First-principles data

According to r2SCAN+U, GaAl2VO6 (R3) has an E above hull of 38 meV atom⁻¹ and a theoretical density of 4.89 g/cm³.
At the r2SCAN+rVV10 level, C9H10ClNO (#2) shows an E above hull of 232 meV atom⁻¹, an energy of cohesion of 4.79 eV per atom and a theoretical density of 1.48 g/cm³.
At the r2SCAN level, V2Sr3O8 (#166) shows an E above hull of 0.0 meV atom⁻¹, an energy of cohesion of 6.01 eV per atom and a theoretical density of 4.48 g/cm³.
According to r2SCAN, Ru2MnCsO8 (#2) has an E above hull of 140 meV atom⁻¹, an energy of cohesion of 4.55 eV per atom and a theoretical density of 4.25 g/cm³.
According to r2SCAN+rVV10, C15H16FeO2 (#4) has an E above hull of 181 meV atom⁻¹, an energy of cohesion of 4.95 eV per atom and a theoretical density of 1.60 g/cm³.
According to r2SCAN, Rb2CeAc2O6 (C2/m) has an E above hull of 67 meV atom⁻¹, an energy of cohesion of 5.66 eV per atom, a theoretical density of 5.85 g/cm³ and a DFT+SOC formation energy of -2.969 eV per atom.
At the r2SCAN+rVV10 level, RbAgUSe3 (Cmcm) shows an E above hull of 0.0 meV atom⁻¹, an energy of cohesion of 4.30 eV per atom, a theoretical density of 6.51 g/cm³ and a DFT+SOC formation energy of -1.284 eV per atom.
At the r2SCAN+rVV10 level, PdC4N2H6Br2 (#14) shows an E above hull of 275 meV atom⁻¹, an energy of cohesion of 4.23 eV per atom and a theoretical density of 2.70 g/cm³.